Simulation summary

- W3O6(BO3)2 (P1): GGA-PBEsol formation energy -2.24 eV/atom
- InPN2, freestanding sheet, parallel-stacked bilayer, N on top of N: PBE+D3 electronic density of states near the Fermi level (within about 0.2 eV) 0.213 states/eV per atom